crystal & symmetry & case & functional & remark & result \\
\hline
F-43m HoNiSb(110) on P-43n Ag3PO4(110) & - & - & r²SCAN+rVV10 with HSE06 band edges & 4f levels left out & VBO (HoNiSb − Ag$_3$PO$_4$) 1.27 eV; CBO (HoNiSb − Ag$_3$PO$_4$) -0.0822 eV \\
trigonal AlBa$_3$Sb$_2$O$_9$ & No. 164 & - & r²SCAN & - & free-carrier plasma frequency 2.58 eV; r.m.s. Fermi speed 7.61 ×10⁵ m/s; ρλ 56.3 ×10⁻¹⁶ Ω m²; smallest intraband plasma frequency 1.19 eV; ħω_p (max) 3.04 eV; ρλ product along the best axis 40.5 ×10⁻¹⁶ Ω m² \\
aluminum nitride (AlN) & - & migration of the Ni interstitial, wurtzite, q=0 & RPA+ on HSE06's orbitals & this method missed its lab check & (0 0 1) in-plane migration barrier 0.96 eV \\
(11$\bar{2}$0)-oriented B8 AlP surface & - & 7.2 Å film & HSE06 & doubtful: it includes the strain energy of another functional's geometry & surface energy σ 0.6 J/m² \\
orthorhombic rubidium strontium osmium oxide (RbSr$_2$OsO$_5$) & No. 71 & - & r²SCAN & - & average spin moment per Os atom including induced moments 2.64 Bohr magnetons \\
D019 Fe$_3$Ge & - & at 600 K & r²SCAN & - & third-order anharmonic force in classically sampled thermal configurations as a percent of the harmonic force 25; four-phonon share of heat-carrying phonon scattering in per cent 14; off-diagonal contribution to lattice thermal conductivity in percent 19 \\
triclinic strontium gallium sulfide (Sr$_8$Ga$_{16}$S$_{31}$) & No. 1 & - & r²SCAN & - & energy spacing of the two uppermost valence bands 0.65 eV \\
orthorhombic calcium gold germanide (Ca$_2$Au$_5$Ge$_3$) & No. 72 & - & r²SCAN & - & volume per atom 21 Å³ per atom \\
orthorhombic SrK$_4$Si$_3$O$_9$ & No. 40 & - & r²SCAN & - & refractive index for light polarized along the a axis 1.592; n$_b$ 1.589; refractive index for polarisation parallel to the c-axis 1.590 \\
orthorhombic hafnium palladium carbide (Hf$_3$PdC) & No. 63 & - & r²SCAN & - & formation enthalpy -0.8 eV/atom \\
monoclinic CsCl$_4$F & No. 12 & - & r²SCAN+rVV10 & - & hole effective mass at 10° from [101] 1.6 m_0; hole effective mass along [010] 17 m_0; hole effective mass at 8° from [10$\bar{1}$] 25 m_0 \\
tetragonal Rh$_2$Ga$_3$ intermetallic & No. 139 & - & r²SCAN & - & formation enthalpy -0.5 eV/atom \\
In3AlPSb3 & R3m & - & MACE-MPA-0 (machine-learned potential) & - & volume per atom 32 Å³ per atom \\
CaMgPd intermetallic & - & (100)-cut slab, about 14 Å thick, with In for the outermost Mg & HSE06 & - & calculated VBM–CBM gap 0.0 eV \\
cubic RbH (110)/monoclinic Ca$_3$WO$_6$ (001) interface & - & - & r²SCAN+rVV10 with HSE06 band edges & - & VBO (RbH − Ca$_3$WO$_6$) 2.05 eV; CBO (RbH − Ca$_3$WO$_6$) 1.33 eV \\
tetragonal Mn$_3$AsPo$_2$ & No. 139 & - & HSE06 & - & calculated VBM–CBM gap 1.0 eV \\